Simulation summary

According to r2SCAN+rVV10 with HSE06 band edges, the tetragonal CsAgO(101)/orthorhombic SrCaGe(101) heterointerface has a valence-band offset (CsAgO minus SrCaGe) of -2.55 eV and a conduction-band offset (CsAgO minus SrCaGe) of -0.672 eV. According to r2SCAN+rVV10 with HSE06 band edges, the monoclinic ZnWO<sub>4</sub>(111)/monoclinic ZrO<sub>2</sub>(11-1) heterointerface has a valence-band offset (ZnWO<sub>4</sub> minus ZrO<sub>2</sub>) of -0.16 eV and a conduction-band offset (ZnWO<sub>4</sub> minus ZrO<sub>2</sub>) of -1.01 eV. According to r2SCAN+rVV10 with HSE06 band edges, the C-type Gd<sub>2</sub>O<sub>3</sub>(110)/tetragonal Ga<sub>2</sub>AsP(112) [zincblende (110)] heterointerface (remark: 4f levels left out) has a valence-band offset (Gd<sub>2</sub>O<sub>3</sub> minus Ga<sub>2</sub>AsP) of -3.15 eV and a conduction-band offset (Gd<sub>2</sub>O<sub>3</sub> minus Ga<sub>2</sub>AsP) of 0.486 eV. At the r2SCAN+rVV10 with HSE06 band edges level, P4/nmm NdOCl(001) on Pbca PdS2(001) (remark: 4f levels left out) shows a valence-band offset (NdOCl minus PdS<sub>2</sub>) of -2.45 eV and a conduction-band offset (NdOCl minus PdS<sub>2</sub>) of 2.59 eV.